At the PBEsol+DMFT at 600 K with a fixed double counting level, Th5FePd14 (space group C2/m) (double counting: fixed, bands: pbesol, kelvin: 600) shows a magnetic-ion character at the poorer band edge in DMFT, set to 0 if gapless or if a wide band determines the gap of 0.00 %.
According to r²SCAN, VNi2Ir (space group I-4m2) has an interband imaginary permittivity ε″ at 0.5 eV of 67, an interband imaginary permittivity ε″ at 0.75 eV of 48, an interband imaginary permittivity ε″ at 1 eV of 40, an interband imaginary permittivity ε″ at 1.25 eV of 38, an interband imaginary permittivity ε″ at 1.5 eV of 44 and an interband imaginary permittivity ε″ at 2 eV of 48.